First-principles data

Task: estimate the r2SCAN result for FeGe8Y4 [Pmm2, #25].
Answer: cell volume V 266.6 Å³ and number of atoms in the cell 13

Q: What does rSCAN give for PtW [P4/nmm, #129]?
A: The unit cell volume (4 atoms) is 62.17 Å³.

Task: estimate the r2SCAN result for AlGe2Zr2 [P4/mbm, #127].
Answer: unit cell volume 182.6 Å³ and number of formula units Z 2

Task: estimate the r2SCAN result for Ba2CuO4Pd [Pmmm, #47].
Answer: conventional cell volume 123.9 Å³ and number of formula units Z 1